La2Mn4RhB4 in Fmmm by AM05 (remark: another spin order may be lower) -> net moment per formula unit 5.53 μB
TiV2NbO8 in Cmm2, orthorhombic by LAK (remark: another spin order may be lower) -> net moment per formula unit 3.0 μB
V3Pb4O13Se in R3m by PBE+U (remark: another spin order may be lower) -> net moment per formula unit 3.00 μB
Mg7Bi in P-6m2, hexagonal by r²SCAN+rVV10 -> net moment per formula unit 0.00 μB
Cs2LiCoF6 in R-3m by PBE0 (remark: another spin order may be lower) -> net moment per formula unit 3.0 μB
RbAg3Cd2 in P6/mmm by r2SCAN -> net moment per formula unit 0.00 μB
Rb4ZnTe5 in C2/c, monoclinic by r²SCAN+rVV10 -> net moment per formula unit 0.00 μB
chalcopyrite TlCuS2 by r²SCAN+rVV10 -> net moment per formula unit 0.00 μB
Sc2Ru3Ga in Cmmm, orthorhombic by r2SCAN -> net moment per formula unit 0.00 μB
BaFeGaO4 in C2, monoclinic by r²SCAN+rVV10 -> net moment per formula unit 0.00 μB
RbNaCrO4 in P31c, trigonal by r2SCAN -> net moment per formula unit 0.00 μB
Sb2SiS5 in P21212 by r²SCAN+rVV10 -> net moment per formula unit 0.00 μB